Computed values

* Sn₂Pt₂Ce [P2₁/m]: r2SCAN conventional cell volume (Z = 2) 225.4 Å³, volume per atom 22.54 Å³
* Sn₃Cu₃Ag [I4mm]: PBEsol conventional cell volume (Z = 2) 251.7 Å³
* MoCa₂O₅ [C2]: r2SCAN conventional cell volume (Z = 2) 242.1 Å³
* cubic perovskite ZrBaO₃: HSE06 conventional cell volume 73.70 Å³, number of atoms in the cell 5
* Pb₃AsO₄F₃ [P1]: PBEsol conventional cell volume (11 atoms) 205.9 Å³, volume per atom 18.72 Å³
* RaI₃Br [P1]: PET-MAD-S 1.6 (machine-learned potential) conventional cell volume 433.0 Å³, number of atoms in the cell 10, volume per atom 43.30 Å³
* Sr2Cu4AgAs3 [P-4m2]: r2SCAN conventional cell volume 187.4 Å³, number of atoms in the cell 10
* Nb5Al3C [P63/mcm]: r2SCAN conventional cell volume (18 atoms) 282.1 Å³
* Pt₆ZrSi₄ [P6̄m2]: optB88-vdW conventional cell volume (Z = 1) 173.0 Å³, volume per atom 15.73 Å³
* NiLuGe₂Si [Cmmm]: r2SCAN conventional cell volume 334.8 Å³, number of formula units Z 4
* Sr2Pb4I11Br [Pm]: r2SCAN+rVV10 conventional cell volume 769.0 Å³, number of formula units Z 1, volume per atom 42.72 Å³
* PbMoY [P4/nmm]: r2SCAN+rVV10 conventional cell volume (6 atoms) 137.4 Å³
* Sn₂ZnCdCu₄S₈ [P4̄2m]: HSE06 conventional cell volume 333.8 Å³, number of atoms in the cell 16, volume per atom 20.86 Å³
* GaY₄N₅ [Immm]: AM05 conventional cell volume 269.2 Å³, number of atoms in the cell 20
* ZnBe₃Ti₂ [P6₃/mmc]: r2SCAN conventional cell volume (12 atoms) 143.5 Å³, volume per atom 11.96 Å³
* YPt2Si2 [P4/nmm]: r2SCAN conventional cell volume (Z = 2) 171.5 Å³, volume per atom 17.15 Å³
* Pb₅SSe₂Te₂ [R3m]: LDA conventional cell volume (hexagonal axes) 870.6 Å³, number of atoms in the cell 30
* Ag₆La₅Ca [Cmmm]: r2SCAN conventional cell volume (Z = 2) 656.2 Å³, volume per atom 27.34 Å³
* LaCa₃S₄ [Cmmm]: PBEsol conventional cell volume 366.3 Å³, number of formula units Z 2
* CdMgSi₂Sb₂As₂ [C2]: LDA conventional cell volume 418.6 Å³, number of formula units Z 2, volume per atom 26.16 Å³
* Pt2Bi3Sb [R-3]: PET-OMat-S (machine-learned potential) conventional cell volume (hexagonal axes) 927.3 Å³, number of atoms in the cell 36
* SnCu₂Tl₂S₄ [Ibam]: vdW-DF2 (remark: it relaxed far from the starting structure) conventional cell volume 978.8 Å³, number of formula units Z 4, volume per atom 27.19 Å³
* calcite CaCO₃: PBE conventional cell volume (hexagonal axes) 379.9 Å³, number of formula units Z 6, volume per atom 12.66 Å³
* ZnHgCdMgS₄ [P3]: PET-MAD-S 1.6 (machine-learned potential) conventional cell volume 560.9 Å³, number of atoms in the cell 24
* Au₂Ti₂C [R3̄m]: HSE06 conventional cell volume (hexagonal axes) 219.0 Å³, number of atoms in the cell 15
* L12 Pd₃Fe: revPBE conventional cell volume (4 atoms) 60.04 Å³, volume per atom 15.01 Å³
* MgBr₂ [R3̄m]: LDA conventional cell volume (hexagonal axes) 225.7 Å³, number of formula units Z 3
* CaMgBiI [R-3m]: r2SCAN+rVV10 conventional cell volume (hexagonal axes) 819.6 Å³, number of atoms in the cell 24
* ZrTiSi2O8 [C222]: rigid-ion Morse (force field) conventional cell volume 262.4 Å³, number of formula units Z 2, volume per atom 10.94 Å³
* C12H10Br2ZnN2O4 [P-1]: MACE-MPA-0+D3(BJ) (machine-learned potential) conventional cell volume (31 atoms) 356.0 Å³, volume per atom 11.48 Å³
* Kr [P6₃/mmc]: LDA conventional cell volume (2 atoms) 75.56 Å³
* 1T-PtSe2 [P-3m1]: optB88-vdW conventional cell volume 65.08 Å³, number of atoms in the cell 3